Simulation summary

Q: What does r2SCAN+rVV10 give for the CoSi(100)/RuSe2(100) interface (remark: this method failed a lab check: work of separation)?
A: The interface separation energy is 2.39 J/m2.

Q: What does r2SCAN give for monoclinic Cu2SiS3 (Cc)?
A: The electron effective mass for density of states calculations is 0.32 m₀, the N_c at room temperature is 4.4e+18 cm^-3, the energy offset of the second conduction band from the first is 0.54 eV, the effective mass of a hole (m*_h) is 1.2 m₀, the hole density-of-states effective mass is 2.0 m₀ and the hole effective density of states (Nv) at room temperature is 7.4e+19 cm^-3.

Q: What does r2SCAN give for the (010) surface of BaCr2O7 (C2/c) (ending in 2 O over 2 O and Cr2O2, from the bulk band edges)?
A: The surface ionization potential is 8.58 eV.

Q: What does r2SCAN give for HfOsAs (P-62m)?
A: The volume-specific absorption cross-section σ_abs/V of a small sphere in H₂O (400–700 nm) is 10 μm²/μm³ and the volume-specific absorption cross-section σ_abs/V of a small sphere in H₂O (700–1350 nm) is 5.0 μm²/μm³.

Q: What does r2SCAN with HSE06 band edges give for a V_{Si} center in BaSi7N10 (Pc) (2a site, fractional coordinates 0.42, 0.03, 0.34, growth limit where the defect forms most readily) (remark: further charges may be stable)?
A: The defect formation energy at the valence band maximum (q = -2) is 12.01 eV, the defect formation energy at the valence band maximum (q = -3) is 14.39 eV and the defect formation energy at the valence band maximum (q = -4) is 17.83 eV.

Task: estimate the r2SCAN result for RbLiHg2F8 (P-1).
Answer: principal component of the electric field gradient at the rubidium site -8.01 ×10²¹ V/m², asymmetry parameter η of the Rb EFG tensor 0.20, absolute value of eQV_zz/h at the rubidium nucleus 25.9 MHz, highest pure quadrupole resonance frequency of rubidium 13.0 MHz and principal component of the electric field gradient at the lithium site -0.146 ×10²¹ V/m²

Task: estimate the r2SCAN result for LaNiRu2Ga4 (R-3m).
Answer: imaginary part of the interband dielectric function at 0.5 eV 55, imaginary part of the interband dielectric function at 0.75 eV 34, imaginary part of the interband dielectric function at 1 eV 30, imaginary part of the interband dielectric function at 1.25 eV 25, imaginary part of the interband dielectric function at 1.5 eV 22 and imaginary part of the interband dielectric function at 2 eV 15

Q: What does r2SCAN give for BaCaMnO4 (I4mm) (uniaxial strain ∥ [001]: +0.5%)?
A: The highest spin magnetic moment among all atomic sites is 2.562 μ_B.

Q: What does PET-OMat-S (machine-learned potential) give for NbAg2 (Immm) (lattice fixed to that of NbPd2)?
A: The G_VRH is 61.34 GPa, the polycrystalline Young's modulus (Hill) is 168.0 GPa, the Poisson's ratio from the Hill-averaged bulk and shear moduli is 0.370, the polycrystalline longitudinal sound velocity is 5.268 km/s, the S-wave velocity of the polycrystalline material is 2.396 km/s and the Debye temperature from elastic constants is 319.2 K.

Q: What does r2SCAN give for BaAg4Al9 (I4/mcm)?
A: The Ag–Al nearest-neighbor distance is 2.68 angstrom, the closest Al–Al contact distance is 2.71 angstrom and the Ba–Al nearest-neighbor distance is 3.69 angstrom.

Task: estimate the HSE06 result for InSbSe (C2/m).
Answer: calculated VBM–CBM gap 0.19 eV

Task: estimate the r2SCAN result for SrTiSi3O9 (P-6c2) (absolute temperature 600 K).
Answer: κ_L ∥ a (within one 100 nm grain) 1.6 W m-1 K-1, phonon thermal conductivity in the b direction inside one 100 nm grain 1.6 W m-1 K-1 and phonon thermal conductivity in the c direction inside one 100 nm grain 2.4 W m-1 K-1

Task: estimate the HSE06 result for a neutral Mo-on-P antisite (site 3 of 6) in WMo3P6As2 (Cm) (36-atom cell).
Answer: electronic density of states near the Fermi level (within about 0.4 eV) 0.151 states/eV per atom

Q: What does r2SCAN give for pseudowollastonite-type BaGeO3 (C2/c)?
A: The occupation n_5p per Ba atom is 6.0, the occupied Ba 5p band centre relative to the VBM is -9.74 eV, the occupation n_4s per Ge atom is 0.6, the occupied Ge 4s band centre relative to the VBM is -6.99 eV, the occupation n_4p per Ge atom is 1.0 and the occupied Ge 4p band centre relative to the VBM is -3.29 eV.

Task: estimate the r2SCAN result for AgMg2F5 (Cmcm).
Answer: Mg–F nearest-neighbor distance 1.96 angstrom and Ag–F nearest-neighbor distance 2.39 angstrom

Q: What does r2SCAN give for N on O's site next to a vacancy of O in rutile GeO2 (P42/mnm)?
A: The (2+/+) defect level above the top of the valence band is 0.44 eV and the (+/-) defect level above the top of the valence band is 2.16 eV.

Task: estimate the mBEEF result for As substituting for Ta in L12 TaCo3 (Pm-3m) (1 in 8).
Answer: electronic density of states near the Fermi level (within about 0.4 eV) 0.700 states/eV per atom

Q: What does r2SCAN give for WMo3 (P4/mmm) (remark: metallic, and in good metals electrons carry most of the heat)?
A: The K/μ is 2.12, the compressional wave velocity is 6.11 km/s, the shear sound velocity is 3.29 km/s, the Debye-averaged speed of sound is 3.67 km/s, the θ_Debye is 436 K and the minimum lattice thermal conductivity κ_min is 1.1 W m-1 K-1.

Q: What does r2SCAN+rVV10 give for MgGaAlTe2Se2 (P1)?
A: The elastic constant C44 is 29.9 GPa, the elastic constant C55 is 29.7 GPa, the elastic constant C66 is 23.3 GPa, the elastic constant C14 is -0.7 GPa, the elastic constant C15 is -1.0 GPa and the elastic constant C16 is -1.1 GPa.

Task: estimate the r2SCAN + SOC result for costibite cobalt antimony sulfide (Pmn21) (remark: The undoped crystal's own electrons and holes change the coefficient by 10 μV/K or more up to 10²⁰ per cm³ at 300 K, up to 10²⁰ at 600 K and up to 10²⁰ at 900 K, and the second set's often at heavier doping and lower temperature too. Those values, of which some even have their sign reversed, hang on the overlap, and on giving electrons and holes the same relaxation time. r2SCAN can close a real gap. HSE06 gives these bands a gap of 0.58 eV).
Answer: intrinsic conductivity normalised by the relaxation time τ at room temperature 3.3 ×10¹⁸ per Ω m s, intrinsic conductivity normalised by the relaxation time τ at 600 K 6.9 ×10¹⁸ per Ω m s and intrinsic conductivity normalised by the relaxation time τ at 900 K 12 ×10¹⁸ per Ω m s

Q: What does HSE06 give for V on Mg's site in Mg3ZnTe4 (P-43m)?
A: The (+/0) defect level above the top of the valence band is 0.96 eV, the (+/0) defect level below the bottom of the conduction band is 1.87 eV, the (0/-) defect level above the top of the valence band is 2.81 eV and the (0/-) defect level below the bottom of the conduction band is 0.01 eV.

Q: What does r2SCAN give for an Ag_{i} center in a-Si2N2O (E_F = 0 at the VBM, Ag reference state: fcc crystal, averaged over sites) (remark: the same calculation in HSE06 failed its lab check in oxides; a learned potential made the glass)?
A: The formation energy E^f[X^q] at q = +2 is 0.87 eV, the formation energy E^f[X^q] at q = +1 is 0.26 eV, the formation energy E^f[X^q] at q = 0 is 2.57 eV and the formation energy E^f[X^q] at q = -1 is 4.96 eV.

Task: estimate the HSE06+D3 result for PoTe2 (P-3m1) (remark: without spin-orbit coupling).
Answer: calculated VBM–CBM gap 0.47 eV

Task: estimate the r2SCAN with HSE06 band edges result for a Cl_{O} center in beta-antimony tetroxide (C2/c) (Wyckoff position 8f (0.19, 0.45, 0.68), at the chemical potential limit most favorable to the defect).
Answer: formation energy (E_F = E_g/2) 2.09 eV